Computed values

According to r2SCAN meta-GGA, rhombohedral lithium tantalum niobium oxide Li4Ta3NbO12 in R3, no. 146 has a magnetic moment of 0.0 μB per atom.